DFT results

Hf1 Ni1 Si3 (No. 10); MACE-MPA-0 (machine-learned potential); unit cell volume (Z = 2): 150.8 Å³; volume per atom: 15.08 Å³